DFT results

crystal & symmetry & system & method & remark & result & measured \\
\hline
Cl$_4$CuIn & I-4, No. 82 & - & r2SCAN+rVV10 & - & quadrupole coupling size (In) 12.4 MHz; highest NQR line (In) 2.07 MHz; field gradient Vzz (Cl) 15.1 ×10²¹ V/m²; field gradient's asymmetry (Cl) 0.72; quadrupole coupling size (Cl) 29.8 MHz; highest NQR line (Cl) 16.1 MHz & - \\
O$_8$Sn$_3$Ti & Cmmm, No. 65 & - & evGW0 from r2SCAN & - & least direct gap by evGW0 4.62 eV & - \\
B$_2$Nb$_3$Sn$_2$Ti & P3m1, No. 156 & - & r²SCAN & - & electrons per atom (filled shells, Sn 5p) 2.7; band centre from the Fermi level (filled shells, Sn 5p) -3.39 eV; electrons per atom (filled shells, B 2p) 2.5; band centre from the Fermi level (filled shells, B 2p) -2.91 eV & - \\
scheelite-type O$_4$VY & I4$_1$/a, No. 88 & - & PBEsol & doubtful & mean electron effective mass 2.96 m_e & - \\
In$_2$O$_3$ glass & - & interstitial oxygen (O$_{i}$), arithmetic mean over sites & HSE06 & this method failed its lab check; a learned potential made the glass & effective correlation energy U (charge 0) 1.79 eV; effective correlation energy U (charge -1) -1.10 eV & - \\
ZrSnO4 & P-421m & 2 + 2 superlattice & PBEsol & - & mean electron effective mass 0.55 m_e & - \\
CsK$_5$O$_9$Ru$_2$ & Pnma, No. 62 & - & HSE06 & - & calculated least direct gap 2.06 eV & - \\
MgRhZr & Pnma, No. 62 & - & r²SCAN & - & volume 18.1 Å³/atom & - \\
Hf$_3$MgZn$_4$ & Pmmm, No. 47 & - & r²SCAN & - & states at the Fermi level per eV per atom of its element (Hf 5d) 1.09; states at the Fermi level per eV per atom of its element (Zn 3d) 0.017 & - \\
Y4PtPSe2 & P2/m & - & r²SCAN & - & formation energy -1.81 eV/atom & - \\
51R-SiC & R3m & - & r²SCAN & - & refractive indices for light polarised (across c) 2.557; refractive indices for light polarised (along c) 2.604 & SiC (moissanite, P63mc): refractive index = 2.616 (single crystal, at 755 nm, in the basal plane); SiC (α, P63mc): refractive index = 2.697 (along c, 298 K) \\
Cd6HfO8 & Fm-3m & - & HLE16 & - & hole mass (harmonic mean over directions) 1.203 m_e & - \\